When trigonal HgI2 (P-3m1, No. 164) is calculated with r2SCAN+rVV10, the unit cell volume is 108.5 Å³ and the number of formula units Z is 1. When tetragonal In3TiSc12 (P4/mmm, No. 123) is calculated with r2SCAN meta-GGA, the unit cell volume is 370.2 Å³ and the number of atoms in the cell is 16.